Formula  Symmetry  Method  Volume of the conventional unit cell [Å³]  Number of atoms in the cell  Volume per atom [Å³]
CsRbSc2O4  P4/nmm, tetragonal  r²SCAN+rVV10  289.6  16  18.10